| formula | space group | case | theory | remark | result | experiment |
|---|---|---|---|---|---|---|
| AgInSeS | Cc | - | r2SCAN+rVV10 | - | formation energy -0.53 eV atom⁻¹ | - |
| tetragonal MgCr₃Pd₁₂ | #123 | - | r²SCAN | - | Bader partial charge averaged over Mg sites 1.62 e; Bader partial charge averaged over Cr sites 1.03 e; Bader partial charge averaged over Pd sites -0.39 e | - |
| monoclinic CuFe₂F₈·2H₂O | #15 | - | r2SCAN+U | without LO-TO splitting | ω_max(Γ) 3571 1/cm | - |
| cubic Er₃InO | #221 | using the Sc₃InO cell parameters | WC | - | highest spin moment of any atom 2.452 μB | - |
| ZrW glass (atomic ratio Zr:W = 67:33) | - | - | r²SCAN | a learned potential made the glass; some cells are partly ordered | KG electrical resistivity at 300 K 142 μΩ cm | - |
| orthorhombic MoN | #62 | - | GGA-PBEsol | - | N(E) within ~0.4 eV of EF 0.420 states/eV per atom | - |
| monoclinic Cu₂HgGeSe₂Te₂ | #5 | point defect In_Hg, 1 in every 4 substituted | GGA-PBEsol | - | substitution energy -0.07 eV | - |
| BaMg8Hg15Cd8S32 | I-4 | (100) surface | r²SCAN | - | γ_surf 0.90 J/m2 | - |
| monoclinic Pb₂CrO₅ | #12 | - | r2SCAN+rVV10 | - | crystallographic density Dx 7.21 g/cm3; E_compound − E_competing phases -26 meV/atom; E_coh per atom 4.72 eV atom⁻¹ | density = 7.01 g/cm³ (phoenicochroite) |
| amorphous HfO₂ | - | point defect Be_Hf, mean of the individual site values | r²SCAN | the same calculation in HSE06 failed its lab check; a learned potential made the glass | (-1/0) defect level above the top of the valence band 1.42 eV; (-2/-1) defect level above the top of the valence band 0.65 eV; (-2/0) defect level above the top of the valence band 1.03 eV | - |
| monoclinic Ti₅P₂ | #15 | - | r²SCAN | - | CIE 1976 lightness 80; CIELAB a* (+ red, − green) 0.00; CIELAB b* 3; colour coordinate C* (CIELAB) 3 | - |
| orthorhombic K₂Co₂F₇ | #40 | - | r2SCAN+U shifted to the HSE06 gap | - | real part of the refractive index for E ∥ a at 589 nm 1.60; refractive index at 589 nm for light polarized along b 1.60; n (E ∥ c, λ = 589 nm) 1.56 | - |